Calculated properties

Formula & Space group & Theory & Result \\
\hline
tetragonal Hf$_3$PtCu$_2$ & P4/mmm & r²SCAN & (ρλ)_c 15.38 10⁻¹⁶ Ω m² \\
hexagonal Sc$_2$C & P6$_3$/mmc & r²SCAN & (ρλ)_c 89.38 10⁻¹⁶ Ω m²; energy relative to the R$\bar{3}$m phase 46.41 meV/atom \\
TiPtSi & P63mc & r²SCAN & (ρλ)_c 50.24 10⁻¹⁶ Ω m² \\
Sc3ZnAl2 & P4/mmm & r²SCAN & (ρλ)_c 28.23 10⁻¹⁶ Ω m² \\